* AgAu5 in P-62m: r2SCAN resistivity times mean free path along worst axis 9.90 ×10⁻¹⁶ Ω m²
* LaMgAl3 in I-4m2: r2SCAN resistivity times mean free path along worst axis 25.8 ×10⁻¹⁶ Ω m²
* Pt13Ag3 in Amm2: r2SCAN resistivity times mean free path along worst axis 9.36 ×10⁻¹⁶ Ω m²
* Ba5CaMg4 in P4/mmm: r2SCAN resistivity times mean free path along worst axis 49.0 ×10⁻¹⁶ Ω m²
* Th2Cd3Sn3 in Pmmm: r2SCAN resistivity times mean free path along worst axis 16.1 ×10⁻¹⁶ Ω m²
* La3Pd4 in Cmcm: r2SCAN resistivity times mean free path along worst axis 27.5 ×10⁻¹⁶ Ω m²
* YIr3Si2 in Imma: r2SCAN resistivity times mean free path along worst axis 40.8 ×10⁻¹⁶ Ω m²
* Ba2RhAg in Amm2: r2SCAN resistivity times mean free path along worst axis 182 ×10⁻¹⁶ Ω m²
* Mn2Pd8Sb in C2/m: r2SCAN resistivity times mean free path along worst axis 32.5 ×10⁻¹⁶ Ω m²
* La3RuCu in P-1: r2SCAN resistivity times mean free path along worst axis 36.8 ×10⁻¹⁶ Ω m²
* NiCuZn2 in Cmmm: r2SCAN resistivity times mean free path along worst axis 11.2 ×10⁻¹⁶ Ω m²
* Sc4C2SbSe in P-6m2: r2SCAN resistivity times mean free path along worst axis 321 ×10⁻¹⁶ Ω m²
* Pt3CuAl in Cmcm: r2SCAN resistivity times mean free path along worst axis 13.0 ×10⁻¹⁶ Ω m²
* La6Mg5Al in Cmmm: r2SCAN resistivity times mean free path along worst axis 30.7 ×10⁻¹⁶ Ω m²
* NbAu2 in P6/mmm: r2SCAN resistivity times mean free path along worst axis 31.0 ×10⁻¹⁶ Ω m²
* Ru5Rh in Cm: r2SCAN resistivity times mean free path along worst axis 7.59 ×10⁻¹⁶ Ω m²
* Sr3AgSn3 in C2/m: r2SCAN resistivity times mean free path along worst axis 152 ×10⁻¹⁶ Ω m²
* Ag3Zn2 in Fdd2: r2SCAN resistivity times mean free path along worst axis 13.1 ×10⁻¹⁶ Ω m²
* Sr2Ir2Sn in C2/c: r2SCAN resistivity times mean free path along worst axis 122 ×10⁻¹⁶ Ω m²
* BaLaMg2Rh in P4/mmm: r2SCAN resistivity times mean free path along worst axis 19.9 ×10⁻¹⁶ Ω m²
* NiPdS2 in P-4m2: r2SCAN resistivity times mean free path along worst axis 278 ×10⁻¹⁶ Ω m²
* Ca2AgSn in P4/mmm: r2SCAN resistivity times mean free path along worst axis 34.0 ×10⁻¹⁶ Ω m²
* SrMnGe3 in P6_3/mmc: r2SCAN resistivity times mean free path along worst axis 32.0 ×10⁻¹⁶ Ω m², spin polarisation of current 15 %
* EuOsO4 in P-1: r2SCAN resistivity times mean free path along worst axis 172 ×10⁻¹⁶ Ω m², spin polarisation of current 68 %